DFT results

[r2SCAN+rVV10] Pnma GeS(001) on P4/nmm BaHI(001): work of separation per unit area = 0.149 J m⁻², shortest distance across the interface = 3.62 Å, interface dipole Δ = -0.0126 eV
[r2SCAN+rVV10] RuAl(110) [Pm-3m]/GeO2(100) [P4_2/mnm] interface (remark: this method failed a lab check: work of separation): work of separation per unit area = 2.53 J m⁻²
[r2SCAN+rVV10] MgF2(100) [P4_2/mnm]/Ge2ON2(110) [Cmc2_1] interface: work of separation per unit area = 0.816 J m⁻², shortest distance across the interface = 1.80 Å, interface dipole Δ = -0.667 eV
[r2SCAN+rVV10] Fm-3m Au(111) on I4/mmm Ba2ZrO4(001), fit 2 (remark: this method failed a lab check: work of separation): work of separation per unit area = 0.745 J m⁻²
[r2SCAN+rVV10] AgAuF4(100) [I4/mcm]/Si(100) [Fd-3m] interface: work of separation per unit area = 3.66 J m⁻², shortest distance across the interface = 1.60 Å, interface dipole Δ = 1.58 eV
[r2SCAN+rVV10] V2B3(010) [Cmcm]/MgF2(100) [P4_2/mnm] interface (remark: this method failed a lab check: work of separation): work of separation per unit area = 1.14 J m⁻²
[r2SCAN+rVV10] Fm-3m HfO2(110) on P21/c Ba3As14(010): work of separation per unit area = 0.61 J m⁻², shortest distance across the interface = 2.54 Å, interface dipole Δ = -1.48 eV
[r2SCAN+rVV10] CaSe(100) [Fm-3m]/CsS(011) [Immm] interface: work of separation per unit area = 0.23 J m⁻², shortest distance across the interface = 3.39 Å, interface dipole Δ = 0.96 eV
[r2SCAN+rVV10] W(110) [Im-3m]/Sb2Te2Se(0001) [R-3m] interface (remark: this method failed a lab check: work of separation): work of separation per unit area = 1.94 J m⁻²
[r2SCAN+rVV10] Cu2GeTe3(010) [Imm2]/PtP2(100) [Pa-3] interface (remark: this method failed a lab check: work of separation): work of separation per unit area = 1.12 J m⁻²
[r2SCAN+rVV10] Ti(10-10) [P6_3/mmc]/PtCoO2(01-12) [R-3m] interface: work of separation per unit area = 4.76 J m⁻², shortest distance across the interface = 1.97 Å, work function of Ti minus that of PtCoO2 = -1.07 eV
[r2SCAN+rVV10] PrMg2(111) [Fd-3m]/InGaN2(100) [Pmc2_1] [wurtzite (11-20)] interface (remark: this method failed a lab check: work of separation): work of separation per unit area = 2.67 J m⁻²
[r2SCAN+rVV10] TaC(100) [Fm-3m]/TlF(001) [Pbcm] interface (remark: this method failed a lab check: work of separation): work of separation per unit area = 0.88 J m⁻²
[r2SCAN+rVV10] TaSi2(10−11)–RuAl(110) interface (remark: this method failed its lab check): interface separation energy = 3.82 J m⁻², metal–substrate work of adhesion W_a (not exceeding 2σ_metal) = 3.82 J m⁻², contact angle = 65 deg
[r2SCAN+rVV10] KCl(100) [Fm-3m]/MoTe2(0001) [P6_3/mmc] interface: work of separation per unit area = 0.232 J m⁻², shortest distance across the interface = 3.80 Å, interface dipole Δ = -0.236 eV
[r2SCAN+rVV10] quartz-type SiO2(0001)–Ru(0001) interface (remark: this method failed a lab check: a work of adhesion's change between two substrates): interface separation energy = 0.34 J m⁻², metal–substrate work of adhesion W_a (not exceeding 2σ_metal) = 0.34 J m⁻², contact angle = 154 deg
[r2SCAN+rVV10] W5Si3(100) [I4/mcm]/C(100) [Fd-3m] interface, fit 2 (remark: this method failed a lab check: work of separation): work of separation per unit area = 2.67 J m⁻²
[r2SCAN+rVV10] Immm Ti3B4(001) on Fm-3m TiN(100): work of separation per unit area = 1.93 J m⁻², shortest distance across the interface = 2.19 Å, work function of Ti3B4 minus that of TiN = 1.01 eV
[r2SCAN+rVV10] Au(111) [Fm-3m]/GdTaO4(010) [P2/c] interface (remark: this method failed a lab check: work of separation): work of separation per unit area = 0.566 J m⁻²
[r2SCAN+rVV10] P42/nmc HfO2(100) on R-3m CdCN2(01-12): work of separation per unit area = 1.77 J m⁻², shortest distance across the interface = 2.27 Å, interface dipole Δ = 0.253 eV
[r2SCAN+rVV10] LaOF(100) [P4/nmm]/TlI(010) [Cmcm] interface: work of separation per unit area = 0.49 J m⁻², shortest distance across the interface = 2.53 Å, interface dipole Δ = -1.41 eV
[r2SCAN+rVV10] La(0001) [P6_3/mmc]/AuSn4(001) [Ccce] interface: work of separation per unit area = 2.19 J m⁻², shortest distance across the interface = 3.05 Å, work function of La minus that of AuSn4 = -0.986 eV
[r2SCAN+rVV10] RbSmO2(0001) [R-3m]/ZnO(10-10) [P6_3mc] interface: work of separation per unit area = 0.372 J m⁻², shortest distance across the interface = 3.00 Å, interface dipole Δ = -2.78 eV
[r2SCAN+rVV10] ZrO2(110) [P2_1/c]/HfZrO4(110) [P-1] [baddeleyite (110)] interface: work of separation per unit area = 3.50 J m⁻², shortest distance across the interface = 2.05 Å, interface dipole Δ = -0.0397 eV